Simulation summary

orthorhombic O4PaSr2 (Pbam); DFT-HSE06; calculated least direct gap 1.20 eV
BaSrSiSe4 (P21/m); DFT-HSE06; calculated least direct gap 3.08 eV
monoclinic FO4PTi (C2/c); DFT-HSE06; calculated least direct gap 4.42 eV; calculated band gap with spin-orbit coupling 4.30 eV
monoclinic Ag2Cl9Rb3U (C2/m); r2SCAN+U; calculated least direct gap 1.02 eV; calculated band gap with spin-orbit coupling 0.86 eV
Ca2LaSbO6 (Pc); DFT-HSE06; calculated least direct gap 6.01 eV; calculated band gap with spin-orbit coupling 5.73 eV; calculated least direct gap with spin-orbit coupling 6.01 eV
triclinic BiO5PV (P-1); DFT-HSE06; calculated least direct gap 2.17 eV; calculated band gap with spin-orbit coupling 1.84 eV
trigonal CaIrO6Pt (P-31c); DFT-HSE06; calculated least direct gap 1.64 eV
C14H10O4Sn (P-1); r2SCAN+rVV10; calculated least direct gap 2.36 eV; calculated band gap with spin-orbit coupling 2.35 eV
cubic BCsFO4P (P2_13); HSEsol; calculated least direct gap 8.17 eV; density 3.76 g/cm³
K2CaPaSe4 (P2/m); DFT-HSE06; calculated least direct gap 2.22 eV
trigonal NaNi2S3 (P-3m1); DFT-HSE06; calculated least direct gap 1.21 eV; calculated band gap with spin-orbit coupling 0.96 eV
tetragonal Br6H8N2Os (I4/mmm); DFT-HSE06; calculated least direct gap 1.44 eV